Task: estimate the DFT (r2SCAN) result for Bi1 In1 O3 (Pnma, orthorhombic).
Answer: heat capacity per unit mass at room temperature 0.287 kJ/(kg K)

Task: estimate the r2SCAN+rVV10 result for rhombohedral Bi2Te3.
Answer: heat capacity per unit mass at room temperature 0.155 kJ/(kg K)